First-principles data

According to r2SCAN+rVV10, TlIBr3 (#2) has an energy above hull (E_hull) of 81 meV per atom, an energy of cohesion of 2.03 eV/atom, a crystallographic density Dx of 5.63 g/cc and an energy of formation including the spin-orbit interaction of -0.350 eV/atom.
According to r2SCAN+U, VTaBa2O6 (#139) has a single-axis rms displacement u_rms (Ba, 0 K) of 0.034 angstrom, a single-axis rms displacement u_rms (Ta, 0 K) of 0.026 angstrom, a single-axis rms displacement u_rms (V, 0 K) of 0.036 angstrom and a single-axis rms displacement u_rms (O, 0 K) of 0.056 angstrom.
According to r2SCAN meta-GGA, Nb8BaO14 (#55) has a ∂Eg/∂p of 3.9 meV/GPa, a calculated slope of Eg versus the natural logarithm of volume of -0.74 eV, a calculated direct-gap volume deformation potential aV of -1.05 eV and a bulk modulus of 189 GPa.
According to r2SCAN meta-GGA, Ca2Rh2B (C2/c) has an ε2 at 3 eV excluding the intraband (Drude) term of 9.5 and an ε2 at 5 eV excluding the intraband (Drude) term of 5.4.
According to r2SCAN+rVV10, TiOCl3 (#4) has an avg. Bader charge (Ti) of 2.20 e, an avg. Bader charge (O) of -1.18 e and an avg. Bader charge (Cl) of -0.34 e.
At the rev-vdW-DF2 level, PSeCl (#160) shows a lowest q = 0 optical phonon frequency ν_opt (minus sign if imaginary) of 113.6 cm⁻¹.
According to r2SCAN meta-GGA, In2Pd5Ca (#71) has an occupation n_4d per Pd atom of 9.5, a centroid of the occupied Pd 4d PDOS (EF = 0) of -2.77 eV, an occupation n_5s per In atom of 1.3, a centroid of the occupied In 5s PDOS (EF = 0) of -5.49 eV, an occupation n_5p per In atom of 1.8 and a centroid of the occupied In 5p PDOS (EF = 0) of -3.12 eV.
At the r2SCAN meta-GGA level, ZnAu2Pd (#99) shows a density of states N(E) averaged over approximately EF ± 0.2 eV of 0.284 states/eV per atom, a Fermi velocity averaged over the Fermi surface of 9.855 10⁵ m/s, an intraband plasma frequency ωp (isotropic average) of 7.311 eV, a Drude ħω_p (ab-plane component) of 7.051 eV, a free-carrier plasma energy in the c direction of 7.807 eV and an orientation-averaged ρλ product of 10.28 10⁻¹⁶ Ω m².